With DFT (PBEsol), we obtain for trigonal Ga₂AlNSb₂ in P3m1 a cell volume (12 atoms) of 271.0 Å³ and a volume per atom of 22.58 Å³.
With PET-MAD-S 1.6 (machine-learned potential), we obtain for rhombohedral In₄GaN₃As₂ in R3m a unit cell volume (hexagonal axes, Z = 3) of 572.3 Å³.
Calculations on monoclinic Ni₆Cu₂SnPb₁₁ in Pm with DFT (PBEsol) yield a volume of the conventional unit cell (20 atoms) of 420.8 Å³.
With r2SCAN+rVV10, we obtain for ScSbTe in P4/nmm a volume of the conventional unit cell (Z = 2) of 151.4 Å³.
With PET-OMAD-S (machine-learned potential), we obtain for orthorhombic CsGaH₂ in Cmcm a cell volume V of 344.4 Å³ and a number of formula units Z of 4.
Calculations on Pt3CuAs8 in R-3 with r2SCAN meta-GGA yield a unit cell volume (hexagonal axes) of 649.1 Å³, a number of formula units Z of 3 and a volume per atom of 18.03 Å³.
With r2SCAN meta-GGA, we obtain for monoclinic Sr₂Zn₂Ge in C2/m a unit cell volume (20 atoms) of 541.8 Å³ and a volume per atom of 27.09 Å³.
With PET-MAD-S 1.6 (machine-learned potential), we obtain for tetragonal BaHgBiH in P4/nmm a unit cell volume (8 atoms) of 207.2 Å³.
With AM05, we obtain for tetragonal BaLa₂Au in P4mm a unit cell volume (4 atoms) of 136.2 Å³ and a volume per atom of 34.04 Å³.
With r2SCAN meta-GGA, we obtain for orthorhombic Ag₃Cu₃Ga₂ in Pmmm a cell volume of 116.8 Å³ and a number of formula units Z of 1.
Calculations on L10 NbIr with optB86b-vdW yield a conventional cell volume of 31.62 Å³ and a number of atoms in the cell of 2.
With PBE+D3(BJ), we obtain for rhombohedral CdGeBr₆ in R3 a cell volume (hexagonal axes) of 709.2 Å³ and a number of formula units Z of 3.